DFT results

At the r2SCAN+rVV10 level, ZrAsF (C2) shows a magnetic moment of 0.00 μB per formula unit.